{"formula": "MgIn2Se4", "sg": "R-3m", "xc": "HSE06", "total magnetic moment per formula unit [μB]": 0.00}
{"formula": "Bi2CoY6", "sg": "Imm2", "xc": "r²SCAN+rVV10", "total magnetic moment per formula unit [μB]": 3.77}
{"formula": "B2 CdLa", "xc": "r2SCAN", "total magnetic moment per formula unit [μB]": 0.45}
{"formula": "Pt3Ni6LaCa2", "sg": "R-3m", "xc": "r2SCAN", "total magnetic moment per formula unit [μB]": 2.47}
{"formula": "Re2CrWB2", "sg": "Fmm2", "xc": "r2SCAN", "total magnetic moment per formula unit [μB]": 1.33}
{"formula": "Zn6Ti5Zr", "sg": "Immm", "xc": "r2SCAN", "total magnetic moment per formula unit [μB]": 0.00}
{"formula": "Cu2TiSc", "sg": "P4/mmm", "xc": "PBE+D2", "remark": "other calculations of this phase find no net moment", "total magnetic moment per formula unit [μB]": 0.64}
{"formula": "MnNbP", "sg": "Pnma", "xc": "r2SCAN", "total magnetic moment per formula unit [μB]": 0.00}
{"formula": "GaMn3", "sg": "Pm-3m", "xc": "AM05+SOC", "remark": "other calculations of this phase find no net moment", "total magnetic moment per formula unit [μB]": 8.97}
{"formula": "AuThLa", "sg": "Pnma", "xc": "r²SCAN+rVV10", "total magnetic moment per formula unit [μB]": 0.15}
{"formula": "Ni3P", "sg": "I-4", "xc": "revTPSS", "total magnetic moment per formula unit [μB]": 0.00}
{"formula": "beta-NaLiSO4", "sg": "P31c", "xc": "r2SCAN", "total magnetic moment per formula unit [μB]": 0.00}
{"formula": "Fe11MoY", "sg": "Imm2", "xc": "PBE", "total magnetic moment per formula unit [μB]": 20.79}
{"formula": "Nd2PtO4", "sg": "Cmce", "xc": "r2SCAN", "remark": "4f moments left out", "total magnetic moment per formula unit [μB]": 0.00}
{"formula": "Ca3WO6", "sg": "R3", "xc": "r2SCAN", "total magnetic moment per formula unit [μB]": 0.00}
{"formula": "SnMgO2F2", "sg": "Pmma", "xc": "r2SCAN", "total magnetic moment per formula unit [μB]": 0.00}
{"formula": "NaCuC2N2", "sg": "C2/m", "xc": "r2SCAN", "total magnetic moment per formula unit [μB]": 0.00}
{"formula": "Sn2Cr3V3", "sg": "R32", "xc": "r2SCAN", "total magnetic moment per formula unit [μB]": 0.45}
{"formula": "CuMg2Sr2BaLiP4", "sg": "P3", "xc": "HSE06", "total magnetic moment per formula unit [μB]": 0.00}
{"formula": "Ni2PdCo3", "sg": "P3m1", "xc": "PBEsol", "remark": "another spin order may be lower", "total magnetic moment per formula unit [μB]": 6.60}
{"formula": "Al35TiAs18P18", "sg": "Pm", "xc": "r²SCANh", "remark": "the magnetic order is undecided", "total magnetic moment per formula unit [μB]": 1.00}
{"formula": "USiS", "sg": "P4/nmm", "xc": "HSEsol", "remark": "other calculations of this phase find no net moment", "total magnetic moment per formula unit [μB]": 2.00}
{"formula": "ZrGeSb", "sg": "P4/nmm", "xc": "r²SCAN+D4", "total magnetic moment per formula unit [μB]": 0.00}
{"formula": "Mg2Bi3Sb3O14", "sg": "P1", "xc": "r2SCAN", "total magnetic moment per formula unit [μB]": 0.00}